pyrochlore Y2Ge2O7 (Fd-3m), ion: Cu, by: interstitial, directions: 1 / a search for hops corrected in HSE06 (with a learned potential, which alone relaxed some or all structures) / lowest barrier to long-range interstitial Cu migration with the HSE06 hybrid functional 2.09 eV
Ni7Ga2O10 (P-1), ion: Cu, by: interstitial, directions: 1 / a search for hops corrected in HSE06 (with a learned potential, which alone relaxed some or all structures) / lowest barrier to long-range interstitial Cu migration with the HSE06 hybrid functional 4.59 eV
lanthanum aluminum oxide (La3AlO6) (No. 36) / HSE06 (on a learned potential's structures, which DFT didn't relax again where its forces were small, with any size correction from that potential's own relaxations, and in HSE06's lattice) / lowest barrier to long-range interstitial Cu migration with the HSE06 hybrid functional 0.33 eV